Calculated properties

| Compound | Symmetry | System | Functional | Remark | Result |
|---|---|---|---|---|---|
| MgY2 | No. 139 | - | r²SCAN | - | calculated density 3.765 g/cm³; mean nearest-neighbor separation 3.282 Å; lattice constant a 3.757 Å; c lattice constant 12.63 Å; mean distance between the yttrium site and the 14 closest atoms 3.635 Å |
| Rb2La2TiS6 | No. 12 | - | HSE | - | computed minimum direct energy gap 2.64 eV; computed SOC-corrected band gap 2.51 eV |
| Sr2IrZn2 | No. 12 | - | r²SCAN | - | CIELAB lightness 78; CIE 1976 a* coordinate -3; CIELAB b* 1; chroma in the CIE L*a*b* colour space 3 |
| Rb2SiS3 | No. 12 | - | r²SCAN | - | net magnetization 0.00 μB/atom |
| NaLiB2C2 | No. 187 | under uniaxial strain of +3% in the [0001] direction | CHGNet 0.3.0 (machine-learned potential) | - | E_strained − E_unstrained 2.817 meV/atom; tension-positive uniaxial stress 3.814 GPa |
| Nb10CuAg | Cmmm | 2 + 2 superlattice | mTASK | - | mean density of states in a window of roughly ±0.4 eV centred on E_F 0.889 states/eV per atom |
| Cs2Li2SnBr6 | No. 12 | - | r2SCAN + spin-orbit coupling | - | valence-band spin splitting 0.00 meV; valence-band linear Rashba/Dresselhaus spin-splitting coefficient 0.00 eV Å; conduction-band spin splitting 0.00 meV; coefficient α of the linear-in-k spin splitting in the conduction band 0.00 eV Å |
| YMg2Ni2 | No. 139 | - | r²SCAN | - | unscreened Drude plasma energy 4.97 eV; minimum unscreened plasma energy over polarizations 4.78 eV; position of the lowest plasmon resonance 11.23 eV; −ε_1/ε_2 at 633 nm 0.49; solar absorptance of an opaque sample 33 %; T_lum (film thickness 10 nm) 25 % |
| Sr3ZnPtO6 | No. 167 | Vac_Pt center | r2SCAN with HSE06 band edges | further charges may be stable | spectral width of the emission at T = 300 K (e⁻ capture, initial q = -3) 0.62 eV |
| LiAg2RuF8 | No. 10 | - | HSE | - | computed electronic band gap 0.19 eV |
| LaBiRuAlO6 | No. 146 | - | PBEsol+DMFT | - | maximum PM-phase persistent d-shell moment 0.895 μB; instantaneous d-shell moment (maximum over sites) 1.365 μB |
| La2Ni4InGa | P-3m1 | - | r²SCAN | - | number of electrons in occupied 5s states per In atom 1.2; centroid of the occupied In 5s PDOS (E_F = 0) -6.52 eV; number of electrons in occupied 5p states per In atom 2.4; centroid of the occupied In 5p PDOS (E_F = 0) -2.76 eV; number of electrons in occupied 4s states per Ga atom 1.2; centroid of the occupied Ga 4s PDOS (E_F = 0) -7.02 eV |